DFT results

* In3GaN4 (space group P3m1, trigonal): revPBE volume of the conventional unit cell 125.0 Å³, number of formula units Z 1, volume per atom 15.63 Å³
* Mo4W3Ta (space group Pmmm, orthorhombic): MS0 volume of the unit cell 126.3 Å³, number of atoms in the cell 8
* AgAu5In4Sb4 (space group P-1): DFT (PBEsol) unit cell volume 328.5 Å³, number of formula units Z 1
* NiNa2S2 (space group Ibam, orthorhombic): r2SCAN+rVV10 cell volume 389.8 Å³, number of atoms in the cell 20, volume per atom 19.49 Å³
* AuNaO (space group P4/mmm, tetragonal): WC conventional cell volume (Z = 1) 45.80 Å³
* Rh8HfIn3 (space group P3m1, trigonal): DFT (PBEsol) unit cell volume 192.1 Å³, number of atoms in the cell 12
* AlB3N4 (space group Pmm2, orthorhombic): DFT-LDA cell volume V 77.25 Å³, number of formula units Z 1
* YHSeS (space group Pm, monoclinic): vdW-DF3-opt1 volume of the unit cell 177.1 Å³, number of atoms in the cell 8, volume per atom 22.14 Å³
* Ir4Fe (space group I4/m, tetragonal): r2SCAN meta-GGA volume of the unit cell 138.6 Å³, number of formula units Z 2
* w-BN (space group P63mc): AM05 conventional cell volume (Z = 2) 23.49 Å³
* Cu3Ni12Fe (space group P4/mmm, tetragonal): r2SCAN meta-GGA unit-cell volume (Z = 1) 171.8 Å³
* MgSrBa2O (space group P4/mmm, tetragonal): LAK cell volume V 172.7 Å³, number of atoms in the cell 5
* WAgKCl6 (space group F-43m, cubic): SevenNet-0 (machine-learned potential) unit cell volume (36 atoms) 950.6 Å³
* Zr2TiCr2N5 (space group R3m, rhombohedral): r2SCAN meta-GGA unit cell volume (hexagonal axes, Z = 3) 308.7 Å³, volume per atom 10.29 Å³
* B-tantala: r2SCAN meta-GGA unit-cell volume 336.8 Å³, number of atoms in the cell 28
* Y4AsTe3 (space group Cmmm, orthorhombic): r2SCAN+rVV10 unit cell volume (Z = 2) 446.7 Å³, volume per atom 27.92 Å³
* CuY2CsSe4 (space group Cmcm, orthorhombic): HSE06 hybrid DFT volume of the conventional unit cell (32 atoms) 878.7 Å³, volume per atom 27.46 Å³
* YErHoDyO6 (space group Ibca, orthorhombic): r2SCAN meta-GGA unit cell volume (80 atoms) 1173 Å³, volume per atom 14.66 Å³
* ZnV5 (space group Cmmm, orthorhombic): PET-MAD-S 1.6 (machine-learned potential) cell volume V 159.9 Å³, number of formula units Z 2
* SnHf3 (space group Pm-3n, cubic): SG4 unit cell volume (Z = 2) 168.6 Å³, volume per atom 21.07 Å³
* Co2FeSe4 (space group C2/m, monoclinic): DFT (PBEsol) unit cell volume 214.5 Å³, number of atoms in the cell 14
* Al7Si28BC28N8 (space group P3m1, trigonal): HSE06 hybrid DFT cell volume 732.2 Å³, number of atoms in the cell 72, volume per atom 10.17 Å³
* Al3AgCu3 (space group R3, rhombohedral): DFT (PBEsol) unit cell volume (hexagonal axes, 21 atoms) 286.0 Å³
* TiSc2N3 (space group I4/mmm, tetragonal): r2SCAN meta-GGA unit cell volume 127.9 Å³, number of formula units Z 2
* GaAuSc (space group P6_3mc, hexagonal): r2SCAN meta-GGA unit cell volume (Z = 2) 109.9 Å³
* ZrHf3CAs3 (space group Amm2, orthorhombic): PET-OMAD-S (machine-learned potential) unit cell volume (16 atoms) 281.9 Å³
* CaAgAs (space group P-62m): PBE+D3(BJ) cell volume (9 atoms) 187.7 Å³, volume per atom 20.86 Å³
* beta-gallium(III) nitride: r2SCAN meta-GGA cell volume V (8 atoms) 91.56 Å³, volume per atom 11.45 Å³
* EuCsAt3 (space group Cmcm, orthorhombic): r2SCAN+rVV10 unit cell volume 975.4 Å³, number of formula units Z 4
* Zr2Ag (space group I4/mmm): revPBE+D3 volume of the unit cell (6 atoms) 121.4 Å³, volume per atom 20.23 Å³
* Bi7O5F11 (space group C2): BLYP volume of the unit cell 749.8 Å³, number of atoms in the cell 46
* ZrZnCl6 (space group P-31c, trigonal): r2SCAN+rVV10 unit-cell volume 397.0 Å³, number of formula units Z 2